r2SCAN+rVV10 run on Cs2RhCl6 in Fm-3m finished: convex hull distance ΔE_hull = 0.0 meV/atom, cohesive energy (E_coh) = 3.26 eV atom⁻¹, density ρ = 3.76 g cm⁻³
r²SCAN run on PdPt₂Au₉ in P4/mmm (remark: metallic, and in good metals electrons carry most of the heat) finished: K/μ = 7.95, longitudinal elastic wave velocity (vl) = 3.28 km s⁻¹, shear sound velocity = 1.07 km s⁻¹, mean sound speed = 1.22 km s⁻¹, θD = 142 K, minimum phonon thermal conductivity = 0.46 W/m·K
r2SCAN+rVV10 run on KLiPuCl₅ in C2/c finished: convex hull distance ΔE_hull = 69 meV/atom, cohesive energy (E_coh) = 3.92 eV atom⁻¹, density ρ = 3.34 g cm⁻³, spin-orbit-corrected formation energy per atom = -2.307 eV atom⁻¹
HSE run on RbMnO₂(110) surface in P1̄, Rb-terminated, with Rb beneath, from the bulk band edges finished: valence band maximum below the vacuum level = 3.10 eV